## Ac₅W₂O₁₂ (P1, #1)
r2SCAN+U results
formation energy: -3.26 eV/atom

## CaBAsO5 (P3121)
HSE06 results
formation energy: -2.29 eV/atom

## Au₂Bi₂O₂SSe (P4mm, #99)
vdW-DF2 results
formation energy: -0.62 eV/atom

## V₁₀Ge₅C₆ (P6̄m2, #187)
r2SCAN results
formation energy: -0.49 eV/atom

## LaGaAl₃ (I4mm, #107)
BEEF-vdW results
remark: doubtful: it includes the strain energy of another functional's geometry
formation energy: -0.42 eV/atom

## Sc₃Ga (Pm3̄m, #221)
PBEsol results
formation energy: -0.34 eV/atom

## CaAu₃InAl (C2/c, #15)
r2SCAN results
formation energy: -0.52 eV/atom

## Ca₃CoC₄ (C2/m, #12)
r2SCAN results
formation energy: -0.14 eV/atom

## Fe₃Se₈ (R3̄, #148)
r2SCAN results
formation energy: -0.20 eV/atom

## (LuₓSc₁₋ₓ)₂Si₂O₇ (x = 0.1) (C2/m, #12), statistically disordered mixed crystal
r2SCAN results
formation energy: -3.44 eV/atom

## ZnThBr₆ (C2/m, #12)
r2SCAN+rVV10 results
remark: doubtful: it includes the strain energy of another functional's geometry
formation energy: -1.75 eV/atom

## CsSmCdSe₃ (Cmcm, #63)
LDA results
formation energy: -1.37 eV/atom

## Y7Cu16TaO32 (P2)
r2SCAN+U results
formation energy: -1.93 eV/atom

## CdGeTe₂ (Pnma, #62)
r2SCAN+rVV10 results
formation energy: -0.20 eV/atom

## TiW (Fd-3m)
r2SCAN results
formation energy: -0.02 eV/atom

## Y₂In₂Al (C2/m, #12)
r2SCAN results
formation energy: -0.57 eV/atom

## PaUO₄ (P4/mmm, #123)
r2SCAN+U results
formation energy: -3.84 eV/atom

## K6HgSe4 (P63mc)
r2SCAN+rVV10 results
formation energy: -1.19 eV/atom

## Sn₂Zn₂Se₃Te (C2, #5)
MACE-MPA-0 (machine-learned potential) results
remark: doubtful: it relaxed to a cell whose proportions differ from the given one's by over 8%
formation energy: -0.41 eV/atom

## PmRhTeO₆ (P3̄1c, #163)
r2SCAN results
formation energy: -1.89 eV/atom

## BaSrPCl (R3m)
RPA@r2SCAN results
formation energy: -1.91 eV/atom

## Ti₄InSn (P6̄m2, #187)
vdW-DF3-opt1 results
formation energy: -0.26 eV/atom

## Tl2TiBr2Cl4 (C2/m)
r2SCAN+rVV10 results
formation energy: -1.52 eV/atom

## SmYNCl₃ (C2/m, #12)
r2SCAN results
formation energy: -2.45 eV/atom